DFT results

We ran DFT (r2SCAN) on ScZr<sub>11</sub> (P6/mmm) and found that its energy above hull is 60 meV/atom, its cohesive energy is 5.51 eV/atom, its states at Fermi level is 0.87 per eV per atom, its unenhanced Sommerfeld coefficient is 24.6 mJ/(mol K²) and its density is 6.20 g/cm³. When NiPS (P3m1) is calculated with PBEsol+DMFT, the electronic heat capacity coefficient γ is 2.580 mJ/(mol K²). We ran DFT (r2SCAN) on CaLaPd<sub>2</sub>P<sub>2</sub> (P-3m1) and found that its energy above hull is 0.0 meV/atom, its cohesive energy is 4.80 eV/atom, its states at Fermi level is 0.22 per eV per atom, its unenhanced Sommerfeld coefficient is 3.12 mJ/(mol K²) and its density is 6.14 g/cm³. We ran r2SCAN+rVV10 on La<sub>3</sub>GeS<sub>2</sub> (Immm) and found that its energy above hull is 0.0 meV/atom, its cohesive energy is 5.84 eV/atom, its states at Fermi level is 0.33 per eV per atom, its unenhanced Sommerfeld coefficient is 4.62 mJ/(mol K²) and its density is 5.64 g/cm³. We ran DFT (r2SCAN) on Na<sub>4</sub>Pb (I4/m) and found that its energy above hull is 18 meV/atom, its cohesive energy is 1.61 eV/atom, its states at Fermi level is 0.22 per eV per atom, its unenhanced Sommerfeld coefficient is 2.55 mJ/(mol K²), its density is 3.33 g/cm³ and its formation energy with spin-orbit coupling is -0.203 eV/atom. When Ag<sub>3</sub>CrI<sub>2</sub>F<sub>6</sub> (C2/m) is calculated with r2SCAN+U, the energy above hull is 94 meV/atom, the states at Fermi level is 0.13 per eV per atom, the unenhanced Sommerfeld coefficient is 3.6 mJ/(mol K²), the density is 5.46 g/cm³ and the formation energy with spin-orbit coupling is -1.568 eV/atom. When Zr<sub>3</sub>Co<sub>2</sub>Ga<sub>3</sub> (P-62m) ([1-100], [0001] shear strain component = +2.25%) is calculated with PBEsol+DMFT, the electronic heat capacity coefficient γ is 12.688 mJ/(mol K²). We ran PBEsol+DMFT on CsCl-type PtTi (external pressure of 16 GPa) and found that its electronic heat capacity coefficient γ is 7.034 mJ/(mol K²). We ran DFT (r2SCAN) on Ba<sub>3</sub>Pd<sub>7</sub>Au<sub>2</sub> (R-3m) and found that its energy above hull is 0.0 meV/atom, its cohesive energy is 4.07 eV/atom, its states at Fermi level is 0.22 per eV per atom, its unenhanced Sommerfeld coefficient is 6.2 mJ/(mol K²), its density is 10.24 g/cm³ and its formation energy with spin-orbit coupling is -0.595 eV/atom. When Si-Al-O-N glass (cation ratio Si:Al = 63:37, N/(N+O) = 0.19) is calculated with r2SCAN+rVV10 (remark: a learned potential made the glass), the vibrational entropy at 300 K is 1.58 k_B per atom and the zero-point energy is 101 meV/atom. We ran DFT (r2SCAN) on AgCuO<sub>2</sub> (C2/m) and found that its energy above hull is 28 meV/atom, its cohesive energy is 3.59 eV/atom, its states at Fermi level is 0.15 per eV per atom, its unenhanced Sommerfeld coefficient is 1.44 mJ/(mol K²) and its density is 7.03 g/cm³. When Co<sub>2</sub>WAl (P4/mmm) is calculated with DFT (r2SCAN), the energy above hull is 65 meV/atom, the cohesive energy is 5.46 eV/atom, the states at Fermi level is 0.30 per eV per atom, the unenhanced Sommerfeld coefficient is 2.84 mJ/(mol K²), the density is 11.02 g/cm³ and the formation energy with spin-orbit coupling is -0.197 eV/atom. We ran r2SCAN+rVV10 on (H<sub>3</sub>O)<sub>2</sub>ZrF<sub>6</sub> (C2/c) and found that its vibrational entropy (50 K) is 18 J/(mol K), its vibrational entropy (100 K) is 58 J/(mol K), its vibrational entropy (200 K) is 147 J/(mol K), its vibrational entropy (298 K) is 224 J/(mol K), its vibrational entropy (600 K) is 394 J/(mol K) and its vibrational entropy (1000 K) is 544 J/(mol K). We ran DFT (r2SCAN) on CaScGaS<sub>4</sub> (Imma) and found that its vibrational entropy (50 K) is 12.6 J/(mol K), its vibrational entropy (100 K) is 51.8 J/(mol K), its vibrational entropy (200 K) is 132.3 J/(mol K), its vibrational entropy (298 K) is 192.5 J/(mol K), its vibrational entropy (600 K) is 308.0 J/(mol K) and its vibrational entropy (1000 K) is 396.2 J/(mol K). When CaRuNiGa<sub>2</sub> (I-4m2) is calculated with PBEsol+DMFT, the electronic heat capacity coefficient γ is 3.145 mJ/(mol K²). When Mg<sub>2</sub>SbN (R-3m) is calculated with DFT (r2SCAN), the energy above hull is 35 meV/atom, the cohesive energy is 3.35 eV/atom, the states at Fermi level is 0.10 per eV per atom, the unenhanced Sommerfeld coefficient is 0.96 mJ/(mol K²), the density is 4.59 g/cm³ and the formation energy with spin-orbit coupling is -0.664 eV/atom. We ran DFT (r2SCAN) on Li<sub>2</sub>Sc<sub>2</sub>PdPtAl<sub>2</sub> (P-4m2) and found that its energy above hull is 0.0 meV/atom, its cohesive energy is 4.33 eV/atom, its states at Fermi level is 0.73 per eV per atom, its unenhanced Sommerfeld coefficient is 13.76 mJ/(mol K²), its density is 6.01 g/cm³ and its formation energy with spin-orbit coupling is -0.805 eV/atom. When BaMnSb<sub>2</sub> (I4/mmm) is calculated with r2SCAN+rVV10, the energy above hull is 10 meV/atom, the cohesive energy is 3.63 eV/atom, the states at Fermi level is 0.13 per eV per atom, the unenhanced Sommerfeld coefficient is 1.16 mJ/(mol K²), the density is 5.96 g/cm³ and the formation energy with spin-orbit coupling is -0.815 eV/atom. We ran DFT (r2SCAN) on CaYbH2Cl2 (P4mm) and found that its isochoric heat capacity (50 K) is 32.4 J/(mol K), its isochoric heat capacity (100 K) is 68.4 J/(mol K), its isochoric heat capacity (200 K) is 92.4 J/(mol K), its isochoric heat capacity (298 K) is 105.6 J/(mol K), its isochoric heat capacity (600 K) is 131.4 J/(mol K) and its isochoric heat capacity (1000 K) is 142.2 J/(mol K). When La<sub>3</sub>Cu<sub>3</sub>Al<sub>8</sub> (Immm) is calculated with DFT (r2SCAN), the energy above hull is 114 meV/atom, the cohesive energy is 4.12 eV/atom, the states at Fermi level is 0.44 per eV per atom, the unenhanced Sommerfeld coefficient is 14.6 mJ/(mol K²) and the density is 4.90 g/cm³. We ran r2SCAN+U on Na<sub>3</sub>Mn<sub>4</sub>F<sub>12</sub> (Im-3) and found that its energy above hull is 15 meV/atom, its states at Fermi level is 0.18 per eV per atom, its unenhanced Sommerfeld coefficient is 8.0 mJ/(mol K²) and its density is 3.41 g/cm³. We ran DFT (r2SCAN) on Y<sub>2</sub>Cu<sub>3</sub>Sn<sub>6</sub> (I4mm) and found that its energy above hull is 36 meV/atom, its cohesive energy is 3.93 eV/atom, its states at Fermi level is 0.28 per eV per atom, its unenhanced Sommerfeld coefficient is 7.3 mJ/(mol K²), its density is 7.28 g/cm³ and its formation energy with spin-orbit coupling is -0.341 eV/atom. In experiments on Pt0.5Ni0.5 (alloy, disordered fcc, Fm-3m), the Sommerfeld coefficient is 12.81 mJ/(mol K²) (polycrystal, disordered, low-temperature specific heat). We ran PBEsol+DMFT at 600 K with a fixed double counting on L10 NiPt (P4/mmm) and found that its magnetic ions' share of the states at the poorer edge of the gap by DMFT, taken as 0 if there is no gap or a wide band sets it is 0.00 % and its electronic heat capacity coefficient by DMFT is 13.6 mJ/(mol K²). When W<sub>2</sub>VSnSe<sub>8</sub> (P3m1) is calculated with PBEsol+DMFT, the electronic heat capacity coefficient γ is 25.50 mJ/(mol K²).